formula; space group; method; result
In2GaAlP4; R3m; PET-OMAD-S (machine-learned potential); unit-cell volume (hexagonal axes, 24 atoms) 547.0 Å³
Li2InAs; Fm-3m; r2SCAN+rVV10; "unit cell volume (16 atoms) 288.0 Å³; volume per atom 18.00 Å³"
monoclinic WO2; P21/c; HSEsol; "unit cell volume (12 atoms) 129.7 Å³; volume per atom 10.81 Å³"
wolframite-type manganese(II) molybdate; P2/c; r2SCAN+U; volume of the conventional unit cell (12 atoms) 137.3 Å³
Li2AgAsS4; I-4; r2SCAN meta-GGA; "volume of the conventional unit cell 341.4 Å³; number of atoms in the cell 16"
CuNbS3; R-3; DFT-LDA; "volume of the unit cell (hexagonal axes) 506.6 Å³; number of formula units Z 6"
YGaO3; Pm-3m; r2SCAN meta-GGA; "unit-cell volume 54.92 Å³; number of atoms in the cell 5; volume per atom 10.98 Å³"
Fe5GeB2; I4/mcm; r2SCAN meta-GGA; cell volume V (Z = 4) 328.3 Å³
Ce2N2Se; P-3m1; HSE06 hybrid DFT; "unit cell volume 91.10 Å³; number of atoms in the cell 5"
chalcopyrite copper indium disulfide; I-42d; DFT (PBEsol); unit cell volume (16 atoms) 332.5 Å³
dhcp metallic silver; -; PET-OMAD-S (machine-learned potential); "unit cell volume 66.48 Å³; number of atoms in the cell 4"
Al2GeO; I-42d; r2SCAN meta-GGA; conventional cell volume (Z = 4) 250.8 Å³
ordered InP0.5Sb0.5; I-42d; GAM; conventional cell volume (16 atoms) 509.0 Å³
SrAlSi5O2N7; P1; r2SCAN meta-GGA; "unit cell volume 195.4 Å³; number of formula units Z 1"
Co3B2; Pnnm; DFT (PBEsol); unit cell volume (20 atoms) 163.2 Å³
WRu3B; Pm-3m; r2SCAN meta-GGA; "cell volume V (Z = 1) 64.80 Å³; volume per atom 12.96 Å³"
CoPd3; P4/mmm; PET-OMat-S (machine-learned potential); "unit cell volume 58.02 Å³; number of atoms in the cell 4"
Sr2CaBr6; C2/m; rev-vdW-DF2; "unit cell volume 610.7 Å³; number of formula units Z 2"
CuNi2CrO6; P1; r2SCAN+U; "unit cell volume 852.0 Å³; number of atoms in the cell 80"
Na2CuF4; P2_1/c; DFT (PBE); "cell volume V 182.1 Å³; number of atoms in the cell 14"
MgZnTe2; P-4m2; r2SCAN+rVV10; conventional cell volume (4 atoms) 122.8 Å³
ZnGa8Al3As12; P-42m; r2SCAN meta-GGA; "unit cell volume 545.8 Å³; number of formula units Z 1"
MgCd3SeTeS2; Amm2; DFT (PBEsol); "cell volume 437.8 Å³; number of formula units Z 2"
LuMo(PO4)3; R3c; r2SCAN meta-GGA; conventional cell volume (hexagonal axes, Z = 6) 1520 Å³